[r²SCAN+rVV10 with HSE06 band edges] bcc W(100) on a Cs2ZrCl6(100) substrate (remark: this method failed a lab check: a barrier's change between two metals on one substrate): n-type barrier height = 0.760 eV, p-type barrier height = 4.16 eV
[r²SCAN with HSE06 band edges] Cu/InP(110) metal-semiconductor junction (remark: this method failed a lab check: a barrier's change between two contacts on one III–V crystal; this method failed a lab check: a barrier's change between two nitrides or other such compounds on Si or Ge): n-type barrier height = 0.262 eV, p-type barrier height = 1.07 eV [experiment: Cu on InP: Schottky barrier for electrons 0.48 eV (n-type), Schottky barrier for holes 0.85 eV ((110) face, 300 K, p-type, chemically etched surface, I-V)]
[r²SCAN with hybrid band edges] B0.6Al0.4O0.91N0.39/4H-SiC (remark: a learned potential made the glass; this method failed a lab check: barrier for electrons): conduction-edge offset (insulator relative to the semiconductor) = 2.135 eV
[r²SCAN+rVV10 with HSE06 band edges] Cmcm ZrSi2(021) on Cmc21 BaMgF4(010) (remark: this method failed a lab check: a barrier's change between two metals on one substrate): n-type barrier height = 3.66 eV, p-type barrier height = 5.81 eV
[r²SCAN+rVV10 with HSE06 band edges] Cu(110) on a Rb2TeCl6(110) substrate (remark: this method failed a lab check: a barrier's change between two metals on one substrate): n-type barrier height = 0.0784 eV, p-type barrier height = 3.00 eV
[r²SCAN with HSE06 band edges] HfNi2Si2/diamond(001) metal-semiconductor junction (remark: this method failed its lab check): n-type barrier height = 4.33 eV, p-type barrier height = 0.97 eV
[r²SCAN with hybrid band edges] BGaO3/MoS2 monolayer (remark: a learned potential made the glass; this method failed its lab check): conduction-edge offset (insulator relative to the semiconductor) = 1.226 eV, valence-edge offset (barrier for holes) = 3.627 eV
[r²SCAN with HSE06 band edges] NiBi2 on ZnO(10-10) (remark: this method failed its lab check): n-type barrier height = 0.15 eV, p-type barrier height = 2.35 eV
[r²SCAN+rVV10 with HSE06 band edges] P4/nmm CuMnAs(001) on I-42m Cu2WS4(001) (remark: this method failed a lab check: a barrier's change between two metals on one substrate): n-type barrier height = 0.51 eV, p-type barrier height = 1.79 eV
[r²SCAN with HSE06 band edges] Ni2Si/Si(111) metal-semiconductor junction, with Se segregation (remark: this method failed its lab check): n-type barrier height = 0.39 eV, p-type barrier height = 0.73 eV
[r²SCAN with HSE06 band edges] YIn3/β-Ga2O3(100) metal-semiconductor junction (remark: this method failed its lab check): n-type barrier height = 0.20 eV, p-type barrier height = 3.99 eV
[r²SCAN with HSE06 band edges] PdBi2 on SiGe(001) (remark: this method failed its lab check): n-type barrier height = 0.76 eV, p-type barrier height = 0.27 eV
[r²SCAN with HSE06 band edges] LaZn4/SiGe(001) metal-semiconductor junction (remark: this method failed its lab check): n-type barrier height = 0.47 eV, p-type barrier height = 0.56 eV
[r²SCAN+rVV10 with HSE06 band edges] Cmc21 MoP2(111) on Pmc21 ScAlN2(010) [wurtzite (10-10)] (remark: this method failed a lab check: a barrier's change between two metals on one substrate): n-type barrier height = 1.35 eV, p-type barrier height = 2.85 eV
[r²SCAN+rVV10 with HSE06 band edges] PaN(111) on a Cu2O(111) substrate (remark: this method failed a lab check: a barrier's change between two metals on one substrate): n-type barrier height = 0.538 eV, p-type barrier height = 1.41 eV
[r²SCAN+rVV10 with HSE06 band edges] Ta2C(01-11) on a SiO2(100) (I-42d) substrate (remark: this method failed a lab check: a barrier's change between two metals on one substrate): n-type barrier height = 2.95 eV, p-type barrier height = 4.87 eV
[r²SCAN+rVV10 with HSE06 band edges] TiSi2(010) (Cmcm) on a Sr3SiO(010) substrate (remark: this method failed a lab check: a barrier's change between two metals on one substrate): n-type barrier height = 0.75 eV, p-type barrier height = -0.06 eV
[r²SCAN with HSE06 band edges] Zn/AlAs(110) metal-semiconductor junction (remark: this method failed a lab check: a barrier's change between two contacts on one III–V crystal; this method failed a lab check: a barrier's change between two nitrides or other such compounds on Si or Ge): n-type barrier height = 0.96 eV, p-type barrier height = 1.03 eV
[r²SCAN with HSE06 band edges] Gd3Si5/Si(110) metal-semiconductor junction, with Sr segregation (remark: this method failed its lab check; 4f levels left out): n-type barrier height = 0.42 eV, p-type barrier height = 0.70 eV
[r²SCAN+rVV10 with HSE06 band edges] Sc2O3(110) (bixbyite structure)–Cd(0001) interface: n-type barrier height = 2.31 eV
[r²SCAN with HSE06 band edges] NbSi2/diamond(001) metal-semiconductor junction (remark: this method failed its lab check): n-type barrier height = 4.42 eV, p-type barrier height = 0.88 eV
[r²SCAN with HSE06 band edges] Mo2N on InP(001) (remark: this method failed its lab check): n-type barrier height = 0.28 eV, p-type barrier height = 1.06 eV
[r²SCAN+rVV10 with HSE06 band edges] SnSe2 monolayer/Cr(100) interface (remark: the sheet didn't stay whole; this method failed a lab check: a barrier's change between two contacts, against spectra): n-type barrier height = 0.325 eV, p-type barrier height = 1.11 eV
[r²SCAN+rVV10 with HSE06 band edges] TaC(100) on an InSb(110) substrate (remark: this method failed a lab check: a barrier's change between two metals on one substrate): n-type barrier height = -0.07 eV, p-type barrier height = 0.16 eV